formula  space group  theory  result
triclinic C₆H₈N₁₀O₁₁  P1̄  r2SCAN+rVV10  dNN(H–N) 1.02 angstrom; dNN(O–N) 1.23 angstrom; dNN(C–N) 1.30 angstrom; dNN(C–O) 1.34 angstrom
orthorhombic TaFeAl  Imma  r2SCAN meta-GGA  dNN(Fe–Fe) 2.44 angstrom; dNN(Fe–Al) 2.47 angstrom; dNN(Ta–Al) 2.89 angstrom
monoclinic Sr₃In₂Bi₄  C2/c  r2SCAN+rVV10  dNN(In–Bi) 2.89 angstrom; dNN(Sr–Bi) 3.28 angstrom
Zr4MnNiAs2  Pm  r2SCAN meta-GGA  dNN(Ni–As) 2.42 angstrom; dNN(Mn–As) 2.48 angstrom; dNN(Zr–Ni) 2.70 angstrom; dNN(Zr–Mn) 2.75 angstrom
Ti2Fe2Ru2GaAl  P-4m2  r2SCAN meta-GGA  dNN(Ru–Al) 2.58 angstrom; dNN(Ti–Ru) 2.58 angstrom; dNN(Fe–Ga) 2.59 angstrom; dNN(Ti–Fe) 2.59 angstrom
monoclinic Sn₃Te₂Se  C2/c  r2SCAN+rVV10  dNN(Sn–Se) 3.00 angstrom; dNN(Sn–Te) 3.10 angstrom
trigonal TaNb₂Se₂S₄  P3m1  r2SCAN+rVV10  dNN(Nb–S) 2.49 angstrom; dNN(Ta–Se) 2.58 angstrom
monoclinic K₂PbPuSe₄  P2/m  r2SCAN+rVV10  dNN(Pu–Se) 2.80 angstrom; dNN(Pb–Se) 3.04 angstrom; dNN(K–Se) 3.22 angstrom
tetragonal Sr₈P₅Te  I4̄  r2SCAN+rVV10  dNN(Sr–P) 3.03 angstrom; dNN(Sr–Te) 3.23 angstrom
MgIn5Se8  F-43m  r2SCAN+rVV10  dNN(Mg–Se) 2.59 angstrom; dNN(In–Se) 2.64 angstrom
trigonal NiBi₂  P3̄m1  r2SCAN+rVV10  dNN(Ni–Bi) 2.63 angstrom
triclinic BaCu₂V₂O₈  P1̄  r2SCAN+U  dNN(V–O) 1.66 angstrom; dNN(Cu–O) 1.94 angstrom; dNN(Ba–O) 2.80 angstrom
monoclinic CoInSn₃  C2/m  r2SCAN meta-GGA  dNN(Co–Sn) 2.57 angstrom; dNN(Co–In) 2.63 angstrom
monoclinic C₄H₁₆In₂N₂Sb₂Se₇  C2/c  r2SCAN+rVV10  dNN(N–H) 1.03 angstrom; dNN(H–C) 1.09 angstrom; dNN(H–Se) 2.46 angstrom; dNN(In–Se) 2.59 angstrom; dNN(Sb–Se) 2.59 angstrom
monoclinic KNaRuO₄  P2₁/m  r2SCAN meta-GGA  dNN(Ru–O) 1.75 angstrom; dNN(Na–O) 2.35 angstrom; dNN(K–O) 2.65 angstrom
monoclinic MgBe₂Se₃  Cc  r2SCAN meta-GGA  dNN(Be–Se) 2.23 angstrom; dNN(Mg–Se) 2.52 angstrom